Computed values

Task: estimate the r2SCAN result for AsCs3Te3 (#198).
Answer: mass density 3.95 g/cm^3, signed distance to the hull of all other phases (positive above) 14 meV/atom and cohesive energy 2.60 eV/atom